Q: What does r²SCAN give for La6Sn3O2 (I4/mmm)?
A: The square root of the mean-square Fermi velocity is 0.32 ×10⁶ m/s, the Allen–Dynes logarithmically averaged phonon energy is 13 meV, the ħω̄_2 is 18 meV, the Eliashberg function moment 2∫ω α²F(ω) dω is 120 meV², the phonon energy ħω where cumulative λ(ω) reaches λ/2 is 12 meV and the phonon cutoff energy is 40 meV.

Task: estimate the r²SCAN result for DyIr2Si2 (I4/mmm, No. 139).
Answer: square root of the mean-square Fermi velocity 0.57 ×10⁶ m/s, Allen–Dynes logarithmically averaged phonon energy 19 meV, ħω̄_2 29 meV, Eliashberg function moment 2∫ω α²F(ω) dω 290 meV², phonon energy ħω where cumulative λ(ω) reaches λ/2 14 meV and phonon cutoff energy 62 meV

Q: What does r²SCAN give for B2 RuGa?
A: The square root of the mean-square Fermi velocity is 0.58 ×10⁶ m/s, the Allen–Dynes logarithmically averaged phonon energy is 15 meV, the ħω̄_2 is 16 meV, the Eliashberg function moment 2∫ω α²F(ω) dω is 130 meV², the phonon energy ħω where cumulative λ(ω) reaches λ/2 is 15 meV and the phonon cutoff energy is 32 meV.